Computed values

[r2SCAN meta-GGA] MgZr4C5 (magnesium zirconium carbide) [I4/m]: unit cell volume = 260.8 Å³, number of atoms in the cell = 20, volume per atom = 13.04 Å³